Calculations on cubic Ni2Pt6B (Fm-3m, cubic) with r²SCAN yield a cohesive energy including spin-orbit coupling of 5.20 eV/atom.

Calculations on rhombohedral Ta2Ru3Si2 (R3m, rhombohedral) with r²SCAN yield a cohesive energy including spin-orbit coupling of 6.71 eV/atom.